DFT results

Task: estimate the r2SCAN+rVV10 result for RbVP2S7 in C2.
Answer: net magnetic moment 0.00 μB/formula unit

Task: estimate the r2SCAN+rVV10 result for tetragonal Sn₂InIBr₄ in I4/mcm.
Answer: magnetic moment 0.00 μB per formula unit

Q: What does PBEsol+SOC give for tetragonal Al₅CuMn₄ in P4/mmm (remark: other calculations of this phase find no net moment)?
A: The total spin moment is 8.74 μB/formula unit.

Q: What does GGA-PBE give for rhombohedral ZnCuO₂ in R-3m (remark: another spin order may be lower)?
A: The M_tot per f.u. is 1.00 μB.

Q: What does optB88-vdW give for Mn₂Ta Laves phase (remark: in its own antiferromagnetic order)?
A: The total spin moment is 0.00 μB per formula unit.

Q: What does r2SCAN+rVV10 give for MgSnSb2 in I-42d?
A: The total magnetic moment is 0.00 μB per formula unit.

Task: estimate the r²SCAN result for β-MnB.
Answer: net magnetic moment 2.1 μB/formula unit

Q: What does revTPSS give for orthorhombic Ni₅Cr₃ in Cmmm (remark: doubtful)?
A: The total magnetic moment is 2.44 μB/formula unit.

Task: estimate the GGA-PBEsol result for Cu13Co2 in C2/m (remark: another spin order may be lower).
Answer: total spin moment per formula unit 2.23 μB

Task: estimate the r²SCAN result for tetragonal AlTc₃W₂ in P4/mmm.
Answer: net magnetic moment 0.00 μB per formula unit

Q: What does r²SCAN give for LaGeS3 in P21/c?
A: The net magnetic moment is 0.00 μB/formula unit.

Task: estimate the r2SCAN+rVV10 result for LiGaS2 in Pna21.
Answer: net moment 0.00 μB/formula unit

Task: estimate the r²SCAN result for monoclinic Sn₂Cu₃NaO₆ in C2/m.
Answer: total spin moment 0.00 μB per formula unit

Task: estimate the HSE result for Ti2AlN in P63/mmc.
Answer: magnetic moment 0.00 μB/formula unit

Task: estimate the HSE06+D3 result for Cu3I2Cl in Cmc21.
Answer: total spin moment 0.00 μB/formula unit

Q: What does r²SCAN give for tetragonal Ni₁₇Ti₆Ge₄Si₃ in I4mm?
A: The total spin moment is 0.00 μB per formula unit.

Q: What does HSE give for inverse spinel In₂MgO₄ in Imma?
A: The magnetic moment is 0.00 μB per formula unit.

Task: estimate the r²SCAN result for tetragonal Pt₉Fe₂Cr in P4/mmm (remark: other calculations of this phase find no net moment).
Answer: magnetic moment per formula unit 13.06 μB

Q: What does r2SCAN+rVV10 give for Zr2Br3Cl in Pm?
A: The total spin moment is 0.00 μB per formula unit.

Task: estimate the r2SCAN+rVV10 result for Ir3Pt7Ge2 in P3m1.
Answer: total magnetic moment 0.00 μB per formula unit

Task: estimate the r2SCAN+rVV10 result for beta-MoB₂.
Answer: total spin moment per formula unit 0.00 μB

Task: estimate the HSE result for monoclinic PtMnSe₂S₂ in P2/m (remark: not the ground state).
Answer: M_tot per f.u. 3.0 μB

Q: What does r²SCAN give for monoclinic GaZn₃Sr₄H₄ in Pm?
A: The magnetic moment per formula unit is 0.00 μB.

Task: estimate the r²SCAN result for orthorhombic Al₆SrBa in Pmma.
Answer: total spin moment per formula unit 0.00 μB